First-principles data

- ω-Ta [P6/mmm]: PET-OMat-S (machine-learned potential) unit cell volume 55.96 Å³, number of atoms in the cell 3
- Ni2In3 [P-3m1]: PET-OMat-S (machine-learned potential) unit-cell volume (5 atoms) 90.90 Å³
- tetragonal Li2Au [I4/mcm]: r²SCAN unit-cell volume (Z = 4) 214.0 Å³, volume per atom 17.84 Å³
- orthorhombic CaBe(CO3)2 [C2221]: HSE06 unit cell volume (Z = 4) 548.0 Å³
- monoclinic Ba2SrCdTe4 [P2/m]: PBEsol unit cell volume 293.0 Å³, number of formula units Z 1
- hexagonal VNiP [P-62m]: r²SCAN unit-cell volume 105.0 Å³, number of formula units Z 3
- TiAl3-type TaGa3: LDA unit cell volume (Z = 2) 120.8 Å³
- cubic ZrN: PBE cell volume V (Z = 4) 96.35 Å³